Formula  Symmetry  Method  Result
ordered Cd$_{0.25}$Hg$_{0.75}$S  R3m, no. 160  r2SCAN  cell volume (hexagonal axes) 623.7 Å³; number of atoms in the cell 24; volume per atom 25.99 Å³
In$_2$ZrHf$_3$C$_2$  P-3m1, no. 164  r2SCAN  volume of the conventional unit cell 283.9 Å³; number of formula units Z 2